DFT results

With r2SCAN meta-GGA, we obtain for Sc2Ti4Si3N3 (C2/c) an imaginary part of the dielectric constant due to interband transitions at 0.5 eV of 78, an imaginary part of the dielectric constant due to interband transitions at 0.75 eV of 49, an imaginary part of the dielectric constant due to interband transitions at 1 eV of 37, an imaginary part of the dielectric constant due to interband transitions at 1.25 eV of 29, an imaginary part of the dielectric constant due to interband transitions at 1.5 eV of 23 and an imaginary part of the dielectric constant due to interband transitions at 2 eV of 17. Calculations on Ca on Na's site in NaPO3 (P-1) (site 2i at 0.42 0.74 0.7) with r²SCAN with HSE06 band edges (remark: further charges may be stable) yield a trap level Et − Ev (-1/+1) of 4.85 eV and a trap depth Ec − Et (-1/+1) of 2.35 eV. With DFT (PBEsol), we obtain for Rh3Cu (I4/mmm) an elastic stiffness constant C33 of 357.4 GPa, an elastic stiffness constant C44 of 140.6 GPa, a Poisson's ratio νH in the Hill approximation of 0.312, a longitudinal sound speed in the polycrystalline material of 5.857 km/s, a vt (polycrystal) of 3.059 km/s and a θD^el of 432.4 K. Calculations on the Co–V antisite pair in VCoSi (Pnma) (charge: 0) with r2SCAN meta-GGA yield an E_f (close antisite pair) of 2.14 eV. With DFT (PBEsol), we obtain for Co2AgCu (R-3m) (ferromagnetic alignment) a lattice parameter a of 2.581 angstrom, a c-axis lattice parameter of 25.72 angstrom, a D_calc of 9.713 g/cm3 and an average nearest-neighbour interatomic distance of 2.520 angstrom. With r²SCAN+U, we obtain for Li2NiCo(PO4)2 (P21/m) an energy offset ΔE to the next same-spin valence band of 0.40 eV. With HSE06 with spin–orbit coupling, we obtain for Si1−xGex (x = 0.9375)/Si0.375Ge0.5625Sn0.0625 (substrate: Ge(110)) a conduction band step from Si0.0625Ge0.9375 to Si0.375Ge0.5625Sn0.0625 of -0.015 eV, a valence band step from Si0.375Ge0.5625Sn0.0625 to Si0.0625Ge0.9375 of 0.134 eV, a calculated Eg(Si0.0625Ge0.9375) of 0.740 eV and a calculated Eg(Si0.375Ge0.5625Sn0.0625) of 0.859 eV. With r2SCAN meta-GGA, we obtain for CuIn3 (Pnma) a volume-normalised absorption cross-section of a small spherical particle in water over 400–700 nm of 5.0 μm²/μm³ and a volume-normalised absorption cross-section of a small spherical particle in water over 700–1350 nm of 1.2 μm²/μm³. With r2SCAN meta-GGA, we obtain for a dilute Zr impurity in β-brass (CuZn) (remark: it replaces Zn; with a chemical potential of -0.18 eV for the replaced atom) a solution enthalpy referenced to the pure solute element of 0.52 eV. Calculations on TiAuIn (F-43m) with r2SCAN meta-GGA yield a D_calc of 9.60 g/cm3, an energy above the lowest-energy combination of other phases of 4 meV per atom and a cohesive energy of 3.89 eV atom⁻¹. Calculations on p-type conduction in HgP2 (P63/mmc) with r²SCAN with spin–orbit coupling (remark: The undoped crystal's own electrons and holes change the coefficient by 10 μV/K or more up to 10¹⁹ per cm³ at 600 K and up to 10²⁰ at 900 K, and the second set's often at heavier doping and lower temperature too. Those values, of which some even have their sign reversed, hang on the gap, and on giving electrons and holes the same relaxation time. r2SCAN usually makes a gap too narrow. HSE06 gives these bands a gap of 0.27 eV) yield a thermopower S with 1e+18 carriers/cm³ at 300 K of 358 μV/K, a thermopower S with 1e+19 carriers/cm³ at 300 K of 177 μV/K, a thermopower S with 1e+20 carriers/cm³ at 300 K of 76 μV/K and a thermopower S with 1e+21 carriers/cm³ at 300 K of 96 μV/K. With r2SCAN meta-GGA, we obtain for La9B3C6I5 (Pmmn) a La-5d N(EF) per eV per La atom of 0.72, a La-4f N(EF) per eV per La atom of 0.13, a B-2p N(EF) per eV per B atom of 0.20, a C-2p N(EF) per eV per C atom of 0.12 and an I-5p N(EF) per eV per I atom of 0.028.